Calculated properties

Formula & Space group & Case & Functional & Result \\
\hline
NpKCl$_{6}$ & P$\bar{3}$1c & - & r2SCAN+rVV10 & computed E$_{g}$^dir 1.09 eV \\
Ag3InAl2Se6 & I-4 & Al vacancy, site 2d at 0 0.5 0.75, in the growth that favours it most & r2SCAN+rVV10 with HSE06 band edges & formation energy at the VBM for charge state +2 1.86 eV; formation energy at the VBM for charge state 0 2.09 eV; formation energy at the VBM for charge state -2 3.87 eV; formation energy at the VBM for charge state -3 5.28 eV \\